First-principles data

Crystal & Space group & Functional & Remark & Result \\
\hline
VMg2CaF8 & #65 & r2SCAN+U & - & ΘCW -0.45 K \\
IrBiYO6 & #163 & r²SCAN & - & ΘCW -309 K \\
Cr4OF11 & #1 & r2SCAN+U & - & ΘCW 546 K \\
elpasolite FeKCs2F6 & - & r2SCAN+U & - & ΘCW -0.95 K \\
MnZnTeO6 & #163 & r2SCAN+U & - & ΘCW -12 K \\
MgCrN2 & P63/mmc & r²SCAN & The state that began with all its spins parallel has lost its moments, and lies 33 meV per spin above this order in r2SCAN, which is far less than parallel spins do in the model. So its spins don't follow the model, and none of these values can be relied on & ΘCW -1470 K \\
Y3VO8H3 & #11 & r2SCAN+U & - & ΘCW 1.7 K \\
A15 PdTi3 & - & r²SCAN & - & ΘCW 94 K \\
Ti2VFe & P4/mmm & r²SCAN & - & ΘCW -1170 K \\
NiH2I2 & #12 & r2SCAN+U+rVV10 & - & ΘCW 51 K \\
CrVZr & #74 & r²SCAN & - & ΘCW -1660 K \\
Ba3IrO6 & P4/mnc & r²SCAN & - & ΘCW -154 K \\
UPaCo2O8 & #119 & r2SCAN+U & - & ΘCW -28 K \\
FeBi2TlO6 & #14 & r²SCAN & - & ΘCW -211 K \\
NpNiBiO6 & #163 & r2SCAN+U & - & ΘCW -3.2 K \\
GdCsS2 & #194 & r2SCAN+rVV10 & - & ΘCW -12 K \\
NiS3O9 & Cc & r2SCAN+U & - & ΘCW -6.7 K \\
CoZnGeO4 & #63 & r2SCAN+U & - & ΘCW -12 K \\
CrSr6N5 & #193 & r²SCAN & The state that began with all its spins parallel has moments of quite other sizes, and lies 158 meV per spin above this order in r2SCAN, which is far more than in the model. So its spins don't follow the model, and none of these values can be relied on & ΘCW -11 K \\
FeOCl (iron(III) oxychloride) & #59 & r²SCAN & - & ΘCW -705 K \\
Ga2Ti2Sc & #127 & r²SCAN & With all its spins parallel, the crystal lies 39 meV per spin above this order in r2SCAN, which is far more than in the model. So its spins don't follow the model, and none of these values can be relied on & ΘCW 963 K \\
Mn5MgO9F & #1 & r2SCAN+U & - & ΘCW 91 K \\
KMoTeO6 & P-31c & r²SCAN & - & ΘCW -194 K \\
C12H18Mn3N4O18 & P-1 & r2SCAN+U+rVV10 & - & ΘCW -10 K \\
FeBa3O5 & #62 & r2SCAN+U & - & ΘCW 0.10 K \\
CrGaMn2O6 & #1 & r2SCAN+U & - & ΘCW 63 K \\
CoMgSr3O6 & #15 & r2SCAN+U & - & ΘCW -1.5 K \\
CrZnCs2S4 & #70 & r2SCAN+rVV10 & - & ΘCW -9.1 K \\
RuMgAgF6 & #163 & r²SCAN & - & ΘCW -0.75 K \\
Mn4(C2O4)(PO4)2·2H2O & #14 & r2SCAN+U+rVV10 & - & ΘCW -27 K \\
BaSrCu2O4 & P4/mmm & r²SCAN & - & ΘCW -354 K; energy width of the spin-wave spectrum 515 meV; maximum magnon velocity 110 km/s \\
h-indium manganite & #185 & r²SCAN & - & ΘCW -351 K \\